With r²SCAN, we obtain for Sr2Ag12In5 in R-3m, #166 a R(450 nm) of 62 %, a R(550 nm) of 75 %, a R(633 nm) of 80 % and a R(650 nm) of 80 %. With r2SCAN+rVV10 with HSE06 band edges, we obtain for the CuScO2(11-20)/BaSnO3(100) heterojunction an Ev(CuScO2) - Ev(BaSnO3) of 1.63 eV and an Ec(CuScO2) - Ec(BaSnO3) of 2.70 eV.